First-principles data

## Na4Pd3PaO8 [C2/m]
r2SCAN results
volume of the conventional unit cell: 421.4 Å³
number of atoms in the cell: 32

## NaLiTe [Pnma]
r2SCAN results
unit cell volume: 294.0 Å³
number of formula units Z: 4

## Sr4V2O4(Se2O5)(SeO3)4 [Fdd2]
r2SCAN results
volume of the conventional unit cell: 3971 Å³
number of formula units Z: 8
volume per atom: 15.04 Å³

## A-lanthanum oxide
PBEsol results
volume of the conventional unit cell (5 atoms): 80.03 Å³
volume per atom: 16.01 Å³

## CsNa2NbS4 [I-42m]
r2SCAN+rVV10 results
unit-cell volume (16 atoms): 461.9 Å³

## Zr2MgIn [Pmmm]
HSE06 results
unit cell volume (Z = 1): 87.29 Å³
volume per atom: 21.82 Å³

## Sc6HO [P-31c]
r2SCAN results
volume of the unit cell: 290.6 Å³
number of atoms in the cell: 16
volume per atom: 18.16 Å³

## Ag2AlIn [R3m]
PET-MAD-S 1.6 (machine-learned potential) results
unit cell volume (hexagonal axes): 238.5 Å³
number of formula units Z: 3

## TcCo2Ga4 [P4/mmm]
r2SCAN results
cell volume V (Z = 1): 95.55 Å³

## Sc4SiS3 [I4/mmm]
revTPSS results
unit cell volume (Z = 2): 291.4 Å³

## CaLaIr2Ga [Imm2]
r2SCAN results
unit cell volume: 212.9 Å³
number of formula units Z: 2

## Be2PI [R3m]
r2SCAN+D3(BJ)-ATM results
cell volume V (hexagonal axes, Z = 3): 248.6 Å³